WSTe/PtSSe heterobilayer / HSE06 with r2SCAN's spin-orbit shift / theoretical energy gap of the bottom layer: 2.11 eV / theoretical energy gap of the top layer: 1.65 eV
MoSSe on WSSe / HSE06 with r2SCAN's spin-orbit shift / theoretical energy gap of the bottom layer: 1.904 eV / theoretical energy gap of the top layer: 1.938 eV
SnSe2 on BiTeBr / HSE06 with r2SCAN's spin-orbit shift / theoretical energy gap of the bottom layer: 1.41 eV / theoretical energy gap of the top layer: 1.45 eV
SbI3/BiOBr heterobilayer / HSE06 with r2SCAN's spin-orbit shift / theoretical energy gap of the bottom layer: 3.083 eV / theoretical energy gap of the top layer: 2.416 eV
WSe2/WSSe heterobilayer / HSE06 with r2SCAN's spin-orbit shift / theoretical energy gap of the bottom layer: 1.90 eV / theoretical energy gap of the top layer: 1.72 eV
Sb2Te3/GeI2 heterobilayer / HSE06 with r2SCAN's spin-orbit shift / theoretical energy gap of the bottom layer: 2.665 eV / theoretical energy gap of the top layer: 0.718 eV
WSeS/WSSe heterobilayer / HSE06 with r2SCAN's spin-orbit shift / theoretical energy gap of the bottom layer: 1.904 eV / theoretical energy gap of the top layer: 1.904 eV
WSi2N4/In2Se3-oct heterobilayer / HSE06 with r2SCAN's spin-orbit shift / theoretical energy gap of the bottom layer: 1.504 eV / theoretical energy gap of the top layer: 2.730 eV
W0.75Mo0.25Te2/MoSTe heterobilayer / HSE06 with r2SCAN's spin-orbit shift / theoretical energy gap of the bottom layer: 1.49 eV / theoretical energy gap of the top layer: 1.22 eV
Mo0.75W0.25Te2 on WS2 / HSE06 with r2SCAN's spin-orbit shift / theoretical energy gap of the bottom layer: 2.04 eV / theoretical energy gap of the top layer: 1.33 eV
WS2/Cu2WS4 heterobilayer / HSE06 with r2SCAN's spin-orbit shift / theoretical energy gap of the bottom layer: 2.485 eV / theoretical energy gap of the top layer: 2.044 eV
SnSe2/HfNI heterobilayer / HSE06 with r2SCAN's spin-orbit shift / theoretical energy gap of the bottom layer: 1.37 eV / theoretical energy gap of the top layer: 1.45 eV
AlOCl/WTeSe heterobilayer / HSE06 with r2SCAN's spin-orbit shift / theoretical energy gap of the bottom layer: 1.49 eV / theoretical energy gap of the top layer: 7.51 eV
YOI on BiTeBr / HSE06 with r2SCAN's spin-orbit shift / theoretical energy gap of the bottom layer: 1.41 eV / theoretical energy gap of the top layer: 4.44 eV
PtSe2/WSi2N4 heterobilayer / HSE06 with r2SCAN's spin-orbit shift / theoretical energy gap of the bottom layer: 2.73 eV / theoretical energy gap of the top layer: 1.74 eV